Simulation summary

| Crystal | Symmetry | Functional | Remark | Result |
|---|---|---|---|---|
| VAu | P4/nmm | r2SCAN | doubtful | unit cell volume 62.05 Å³; number of formula units Z 2 |
| SiSn | Amm2, No. 38 | r2SCAN | - | unit cell volume 435.1 Å³; number of formula units Z 8; volume per atom 27.19 Å³ |
| BiGa(BO3)2 | R-3, No. 148 | PBE | - | unit cell volume (hexagonal axes) 328.8 Å³; number of formula units Z 3 |
| La3Sc | Imm2, No. 44 | PBEsol | - | unit cell volume 253.1 Å³; number of formula units Z 2 |
| W5Mo | P4/mmm, No. 123 | EAM (force field) | - | unit cell volume 95.21 Å³; number of formula units Z 1 |
| BiSbOS2 | P4/nmm, No. 129 | r2SCAN+rVV10 | - | unit cell volume 207.7 Å³; number of formula units Z 2 |
| Ra3Ho4O9 | R32, No. 155 | r2SCAN | - | unit cell volume (hexagonal axes, Z = 3) 828.5 Å³ |
| NiInAlO4 | Imma, No. 74 | r2SCAN+U | - | unit cell volume 302.1 Å³; number of atoms in the cell 28 |